First-principles data

Fe3Tb2Si5 [P4/mnc] by r2SCAN meta-GGA => orbital-resolved DOS at EF for Tb 5d (eV⁻¹ per Tb atom) 0.22, orbital-resolved DOS at EF for Fe 3d (eV⁻¹ per Fe atom) 0.53, orbital-resolved DOS at EF for Si 3p (eV⁻¹ per Si atom) 0.095
PtPd2Ca2 [C2/c] by r2SCAN meta-GGA => orbital-resolved DOS at EF for Ca 3d (eV⁻¹ per Ca atom) 0.19, orbital-resolved DOS at EF for Pd 4d (eV⁻¹ per Pd atom) 0.18, orbital-resolved DOS at EF for Pt 5d (eV⁻¹ per Pt atom) 0.27
Zr4NSe5 [C2/m] by r2SCAN meta-GGA => orbital-resolved DOS at EF for Zr 4d (eV⁻¹ per Zr atom) 0.56, orbital-resolved DOS at EF for N 2p (eV⁻¹ per N atom) 0.035, orbital-resolved DOS at EF for Se 4p (eV⁻¹ per Se atom) 0.14
Ni5Cr3 [Cmmm] by r2SCAN meta-GGA => orbital-resolved DOS at EF for Cr 3d (eV⁻¹ per Cr atom) 0.96, orbital-resolved DOS at EF for Ni 3d (eV⁻¹ per Ni atom) 0.79
Al2La8Ge [C2/m] by r2SCAN meta-GGA => orbital-resolved DOS at EF for La 5d (eV⁻¹ per La atom) 0.85, orbital-resolved DOS at EF for La 4f (eV⁻¹ per La atom) 0.099, orbital-resolved DOS at EF for Al 3p (eV⁻¹ per Al atom) 0.24, orbital-resolved DOS at EF for Ge 4s (eV⁻¹ per Ge atom) 0.020, orbital-resolved DOS at EF for Ge 4p (eV⁻¹ per Ge atom) 0.24
RhNiO4 [Cmmm] by r2SCAN+U => orbital-resolved DOS at EF for Ni 3d (eV⁻¹ per Ni atom) 0.29, orbital-resolved DOS at EF for Rh 4d (eV⁻¹ per Rh atom) 0.74, orbital-resolved DOS at EF for O 2p (eV⁻¹ per O atom) 0.37
ordered Ta0.5Nb0.5Te2 [P-6m2] by r2SCAN+rVV10 => orbital-resolved DOS at EF for Ta 5d (eV⁻¹ per Ta atom) 0.83, orbital-resolved DOS at EF for Nb 4d (eV⁻¹ per Nb atom) 0.58, orbital-resolved DOS at EF for Te 5s (eV⁻¹ per Te atom) 0.007, orbital-resolved DOS at EF for Te 5p (eV⁻¹ per Te atom) 0.14
In3RuSc3Si2 [P-62m] by r2SCAN meta-GGA => orbital-resolved DOS at EF for Sc 3d (eV⁻¹ per Sc atom) 0.55, orbital-resolved DOS at EF for Ru 4d (eV⁻¹ per Ru atom) 0.29, orbital-resolved DOS at EF for In 5s (eV⁻¹ per In atom) 0.021, orbital-resolved DOS at EF for In 5p (eV⁻¹ per In atom) 0.14, orbital-resolved DOS at EF for Si 3p (eV⁻¹ per Si atom) 0.088
Sc6PtP2S3 [C2/m] by r2SCAN meta-GGA => orbital-resolved DOS at EF for Sc 3d (eV⁻¹ per Sc atom) 0.75, orbital-resolved DOS at EF for Pt 5d (eV⁻¹ per Pt atom) 0.12, orbital-resolved DOS at EF for P 3p (eV⁻¹ per P atom) 0.058, orbital-resolved DOS at EF for S 3p (eV⁻¹ per S atom) 0.058
V2TiC [Cmcm] by r2SCAN meta-GGA => orbital-resolved DOS at EF for Ti 3d (eV⁻¹ per Ti atom) 0.58, orbital-resolved DOS at EF for V 3d (eV⁻¹ per V atom) 0.97, orbital-resolved DOS at EF for C 2p (eV⁻¹ per C atom) 0.087
LiHg2I [Cmcm] by r2SCAN+rVV10 => orbital-resolved DOS at EF for Hg 5d (eV⁻¹ per Hg atom) 0.003, orbital-resolved DOS at EF for I 5p (eV⁻¹ per I atom) 0.004
Bi4Pd15Fe [P4/mmm] by r2SCAN meta-GGA => orbital-resolved DOS at EF for Fe 3d (eV⁻¹ per Fe atom) 1.00, orbital-resolved DOS at EF for Pd 4d (eV⁻¹ per Pd atom) 0.38, orbital-resolved DOS at EF for Bi 6s (eV⁻¹ per Bi atom) 0.043, orbital-resolved DOS at EF for Bi 6p (eV⁻¹ per Bi atom) 0.69
Zn2NiZr [Cmcm] by r2SCAN meta-GGA => orbital-resolved DOS at EF for Zr 4d (eV⁻¹ per Zr atom) 1.20, orbital-resolved DOS at EF for Ni 3d (eV⁻¹ per Ni atom) 0.38, orbital-resolved DOS at EF for Zn 3d (eV⁻¹ per Zn atom) 0.017
Ir5CoV6 [C2/m] by r2SCAN meta-GGA => orbital-resolved DOS at EF for V 3d (eV⁻¹ per V atom) 0.68, orbital-resolved DOS at EF for Co 3d (eV⁻¹ per Co atom) 0.43, orbital-resolved DOS at EF for Ir 5d (eV⁻¹ per Ir atom) 0.23
SnTl2TeSe [P2_1/m] by r2SCAN+rVV10 => orbital-resolved DOS at EF for Tl 6s (eV⁻¹ per Tl atom) 0.007, orbital-resolved DOS at EF for Tl 6p (eV⁻¹ per Tl atom) 0.035, orbital-resolved DOS at EF for Sn 5s (eV⁻¹ per Sn atom) 0.017, orbital-resolved DOS at EF for Sn 5p (eV⁻¹ per Sn atom) 0.043, orbital-resolved DOS at EF for Te 5s (eV⁻¹ per Te atom) 0.011, orbital-resolved DOS at EF for Te 5p (eV⁻¹ per Te atom) 0.025
GaTi5 [P-62m] by r2SCAN meta-GGA => orbital-resolved DOS at EF for Ti 3d (eV⁻¹ per Ti atom) 0.86, orbital-resolved DOS at EF for Ga 4s (eV⁻¹ per Ga atom) 0.013, orbital-resolved DOS at EF for Ga 4p (eV⁻¹ per Ga atom) 0.16
Mn5LaGe3 [Cmcm] by r2SCAN meta-GGA => orbital-resolved DOS at EF for La 5d (eV⁻¹ per La atom) 0.61, orbital-resolved DOS at EF for La 4f (eV⁻¹ per La atom) 0.074, orbital-resolved DOS at EF for Mn 3d (eV⁻¹ per Mn atom) 0.67, orbital-resolved DOS at EF for Ge 4s (eV⁻¹ per Ge atom) 0.010, orbital-resolved DOS at EF for Ge 4p (eV⁻¹ per Ge atom) 0.15
GaPdRuHf [I-4m2] by r2SCAN meta-GGA => orbital-resolved DOS at EF for Hf 5d (eV⁻¹ per Hf atom) 0.29, orbital-resolved DOS at EF for Ru 4d (eV⁻¹ per Ru atom) 0.27, orbital-resolved DOS at EF for Pd 4d (eV⁻¹ per Pd atom) 0.12, orbital-resolved DOS at EF for Ga 4s (eV⁻¹ per Ga atom) 0.015, orbital-resolved DOS at EF for Ga 4p (eV⁻¹ per Ga atom) 0.19
AlGa2PtSc3Ge2 [Amm2] by r2SCAN meta-GGA => orbital-resolved DOS at EF for Ge 4p (eV⁻¹ per Ge atom) 0.15
Al11RhBa [C2/m] by r2SCAN meta-GGA => orbital-resolved DOS at EF for Ba 5d (eV⁻¹ per Ba atom) 0.36, orbital-resolved DOS at EF for Rh 4d (eV⁻¹ per Rh atom) 0.36, orbital-resolved DOS at EF for Al 3p (eV⁻¹ per Al atom) 0.23
Mo13ScP9 [P-6m2] by r2SCAN meta-GGA => orbital-resolved DOS at EF for Sc 3d (eV⁻¹ per Sc atom) 0.24, orbital-resolved DOS at EF for Mo 4d (eV⁻¹ per Mo atom) 0.68, orbital-resolved DOS at EF for P 3p (eV⁻¹ per P atom) 0.075
FeHfB4 [Cmmm] by r2SCAN meta-GGA => orbital-resolved DOS at EF for Hf 5d (eV⁻¹ per Hf atom) 0.23, orbital-resolved DOS at EF for Fe 3d (eV⁻¹ per Fe atom) 0.77, orbital-resolved DOS at EF for B 2p (eV⁻¹ per B atom) 0.074
InMn3Sb5 [P6/mmm] by r2SCAN meta-GGA => orbital-resolved DOS at EF for Mn 3d (eV⁻¹ per Mn atom) 0.57, orbital-resolved DOS at EF for In 5s (eV⁻¹ per In atom) 0.026, orbital-resolved DOS at EF for In 5p (eV⁻¹ per In atom) 0.31, orbital-resolved DOS at EF for Sb 5s (eV⁻¹ per Sb atom) 0.029, orbital-resolved DOS at EF for Sb 5p (eV⁻¹ per Sb atom) 0.37
UTl2Te3O12 [R-3m] by r2SCAN meta-GGA => orbital-resolved DOS at EF for O 2p (eV⁻¹ per O atom) 0.048
Pt7Ni2LaCa2 [R-3m] by r2SCAN meta-GGA => orbital-resolved DOS at EF for Ca 3d (eV⁻¹ per Ca atom) 0.16, orbital-resolved DOS at EF for La 5d (eV⁻¹ per La atom) 0.35, orbital-resolved DOS at EF for La 4f (eV⁻¹ per La atom) 0.063, orbital-resolved DOS at EF for Ni 3d (eV⁻¹ per Ni atom) 0.52, orbital-resolved DOS at EF for Pt 5d (eV⁻¹ per Pt atom) 0.41
La2Pt2Te [P4/mbm] by r2SCAN+rVV10 => orbital-resolved DOS at EF for La 5d (eV⁻¹ per La atom) 0.33, orbital-resolved DOS at EF for La 4f (eV⁻¹ per La atom) 0.049, orbital-resolved DOS at EF for Pt 5d (eV⁻¹ per Pt atom) 0.088, orbital-resolved DOS at EF for Te 5s (eV⁻¹ per Te atom) 0.019, orbital-resolved DOS at EF for Te 5p (eV⁻¹ per Te atom) 0.15
AuAgScY [F-43m] by r2SCAN meta-GGA => orbital-resolved DOS at EF for Y 4d (eV⁻¹ per Y atom) 0.71, orbital-resolved DOS at EF for Sc 3d (eV⁻¹ per Sc atom) 0.86, orbital-resolved DOS at EF for Ag 4d (eV⁻¹ per Ag atom) 0.058, orbital-resolved DOS at EF for Au 5d (eV⁻¹ per Au atom) 0.084
Ca6Ni2In [Immm] by r2SCAN meta-GGA => orbital-resolved DOS at EF for Ca 3d (eV⁻¹ per Ca atom) 0.38, orbital-resolved DOS at EF for Ni 3d (eV⁻¹ per Ni atom) 0.38, orbital-resolved DOS at EF for In 5s (eV⁻¹ per In atom) 0.025, orbital-resolved DOS at EF for In 5p (eV⁻¹ per In atom) 0.70
Al4HfSc3 [Pmma] by r2SCAN meta-GGA => orbital-resolved DOS at EF for Sc 3d (eV⁻¹ per Sc atom) 0.74, orbital-resolved DOS at EF for Hf 5d (eV⁻¹ per Hf atom) 1.06, orbital-resolved DOS at EF for Al 3p (eV⁻¹ per Al atom) 0.20
La2CoAl4Ge2 [I4/mmm] by r2SCAN meta-GGA => orbital-resolved DOS at EF for La 5d (eV⁻¹ per La atom) 0.51, orbital-resolved DOS at EF for La 4f (eV⁻¹ per La atom) 0.083, orbital-resolved DOS at EF for Co 3d (eV⁻¹ per Co atom) 0.25, orbital-resolved DOS at EF for Al 3p (eV⁻¹ per Al atom) 0.081, orbital-resolved DOS at EF for Ge 4s (eV⁻¹ per Ge atom) 0.007, orbital-resolved DOS at EF for Ge 4p (eV⁻¹ per Ge atom) 0.18
Sn2PdHf6 [P-62m] by r2SCAN meta-GGA => orbital-resolved DOS at EF for Hf 5d (eV⁻¹ per Hf atom) 0.76, orbital-resolved DOS at EF for Pd 4d (eV⁻¹ per Pd atom) 0.14, orbital-resolved DOS at EF for Sn 5s (eV⁻¹ per Sn atom) 0.010, orbital-resolved DOS at EF for Sn 5p (eV⁻¹ per Sn atom) 0.18
MnMgLaSi2 [I-4m2] by r2SCAN meta-GGA => orbital-resolved DOS at EF for La 5d (eV⁻¹ per La atom) 0.43, orbital-resolved DOS at EF for La 4f (eV⁻¹ per La atom) 0.070, orbital-resolved DOS at EF for Mn 3d (eV⁻¹ per Mn atom) 0.38, orbital-resolved DOS at EF for Si 3p (eV⁻¹ per Si atom) 0.16